Simulation summary

r2SCAN gives monoclinic N5Sc2YZr2(010) (C2/m, monoclinic) a work function of 1.86 eV.
r2SCAN predicts that orthorhombic BeCNb3(023) (Cmcm, orthorhombic) has a work function of 4.49 eV.
LDA predicts that a (111)-cut slab of Al2BIr6 (about 9 Å thick (on the ordered crystal's own axes), with Cd for the outermost Al) has a work function of 5.23 eV.
r2SCAN predicts that monoclinic C2Nb2Ti(11-1) (C2/c, monoclinic) has a work function of 3.42 eV.
TASK gives orthorhombic AsIn3S2(001) (Immm, orthorhombic) (11.9 Å film) (remark: doubtful) a work function of 4.44 eV.
HSE06 gives the (100) surface of In4GeS3 (I4/mmm) (13.9 Å film) a work function of 4.08 eV.
r2SCAN+rVV10 gives orthorhombic AuCs4(221) (Cmmm, orthorhombic) a work function of 1.91 eV.
r2SCAN gives hexagonal MnSiTa(11-21) (P-62m, hexagonal) (terminated by 2 Si over 2 Ta) a work function of 4.60 eV.
r2SCAN gives orthorhombic NiSc2Si3(110) (Pmmn, orthorhombic) (no spin) a work function of 4.16 eV.
HSE06 gives orthorhombic GePd4(100) (Cmmm, orthorhombic) (6.0 Å film) a work function of 4.83 eV.
rev-vdW-DF2 gives a two-dimensional crystal of monoclinic S2Se2SnZr (Cm, monoclinic) (2 layers) (remark: doubtful) a work function of 6.26 eV.
HSE06 gives tetragonal CuZn8(100) (I4/mmm, tetragonal) (8.0 Å film) a work function of 4.12 eV.
r2SCAN predicts that orthorhombic perovskite NbO3Sr(100) (8.5 Å film) has a work function of 2.77 eV.
r2SCAN+rVV10 gives orthorhombic InLi3Sn2(111) (Cmcm, orthorhombic) a work function of 3.70 eV.
r2SCAN gives α-Si4Zr5(001) (terminated by Zr over Zr and Si) a work function of 3.25 eV.
r2SCAN predicts that hexagonal AsNiPd(11-21) (P-62m, hexagonal) (terminated by 2 As over 2 Pd) has a work function of 4.87 eV.
r2SCAN gives hexagonal Al3NiY10(10-11) (P63/mmc, hexagonal) (terminated by Y over Y and 2 Al) a work function of 3.01 eV.
r2SCAN predicts that the (100) surface of Ni4GeSi3 (Pm) (ending in half a plane of Ge over Si) has a work function of 4.84 eV.
r2SCAN predicts that tetragonal NiP4Si3(102) (I-42m, tetragonal) (terminated by NiP4Si3 over NiP4Si3) has a work function of 4.81 eV.
r2SCAN gives tetragonal Ga2InZn2(001) (I4/mmm, tetragonal) (terminated by In over Zn) a work function of 4.10 eV.
r2SCAN gives orthorhombic Co3Mn2Si(010) (Cmmm, orthorhombic) a work function of 4.72 eV.
r2SCAN gives tetragonal Ga2GeLaPt(101) (I4mm, tetragonal) (terminated by La over Ga) a work function of 2.42 eV.
r2SCAN predicts that orthorhombic Fe4Mn(101) (Fmmm, orthorhombic) has a work function of 3.73 eV.
LDA gives trigonal Li2N2U(11-20) (P-3m1, trigonal) (8.6 Å film) a work function of 2.82 eV.
r2SCAN predicts that trigonal GaMn3V2(0001) (P-3m1, trigonal) has a work function of 4.54 eV.
r2SCAN gives hexagonal Al5W(10-10) (P6322, hexagonal) (terminated by 4 Al over WAl3) a work function of 3.83 eV.
r2SCAN gives orthorhombic Ba2PtSr(010) (Pnna, orthorhombic) (terminated by a half-occupied layer of Sr over Ba) a work function of 2.34 eV.
r2SCAN gives the (001) face of rhodium sesquioxide(II) (terminated by a half-occupied layer of O over O and Rh) a work function of 5.84 eV.
r2SCAN predicts that the (01-12) surface of Mg23Al30 (R-3) (ending in Mg over Al (out of MgAl) and Al) has a work function of 3.91 eV.
r2SCAN gives the (100) surface of CuSe2 (Pnnm) (ending in Se over Cu) a work function of 5.17 eV.
r2SCAN gives the (10-1) face of monoclinic BaN2 (barium diazenide) (C2/c, monoclinic) (terminated by BaN2 over BaN2) a work function of 1.56 eV.
r2SCAN predicts that orthorhombic TbZn3(100) (Pnma, orthorhombic) (terminated by a half-occupied layer of Zn over Zn and Zn) has a work function of 4.15 eV.